Ta$_{2}$W$_{5}$ (No. 166)
functional: DFT (PBEsol)
C$_{33}$: 439.0 GPa
C$_{44}$: 136.6 GPa
Poisson's ratio (Voigt–Reuss–Hill average): 0.306
v$_{L}$ (polycrystal): 4.948 km/s
aggregate shear-wave velocity V$_{S}$: 2.615 km/s
Θ$_{D}$ (elastic): 344.3 K